When a film of monoclinic TaAs<sub>2</sub>(20-1) on tetragonal LiOH(001) is calculated with r2SCAN+rVV10, the shortest interatomic distance across the interface is 2.24 angstrom and the interface dipole potential is 2.37 eV.

When Fr5 Ir1 O6 (C2/m) is calculated with DFT-r2SCAN, the absolute local spin moment on Ir including SOC is 0.69 Bohr magnetons and the net spin magnetic moment including spin–orbit interaction is 1.85 μB per formula unit.

When Ba2 In1 Se5 Tm1 (Cmc2<sub>1</sub>) is calculated with r2SCAN+rVV10 and r2SCAN, the mean longitudinal optical phonon energy is 21 meV.

When Mn1 S14 Sn2 Y6 (P3) is calculated with DFT-r2SCAN (remark: without LO-TO splitting), the maximum zone-center phonon frequency (no LO-TO splitting) is 393 cm-1.

When In1 P1 Pb1 Sr2 (P2<sub>1</sub>/m) is calculated with r2SCAN+rVV10, the shortest In–P bond length is 2.48 angstrom, the shortest In–Pb bond length is 2.85 angstrom and the shortest Sr–P bond length is 2.96 angstrom.

We ran DFT-r2SCAN on Ba1 Rh3 Sn2 (P6/mmm) and found that its mean atomic volume is 21 A^3/atom.

We ran r2SCAN+U on Ba1 Mn1 O4 Sr1 (I4mm) (at T = 300 K) and found that its cubic anharmonic force as a percentage of the harmonic force at classical thermal displacements is 14, its percentage of the inverse lifetime of heat-carrying phonons due to four-phonon collisions is 5 and its tunnelling contribution as a percentage of thermal conductivity is 4.

When Fe2P-type Pd<sub>2</sub>Ge (ε<sub>biax</sub> = -2% in the (0001) plane) is calculated with DFT-r2SCAN, the minimum optical phonon frequency ω<sub>min</sub> at the Γ point (imaginary modes negative) is 57.27 cm-1.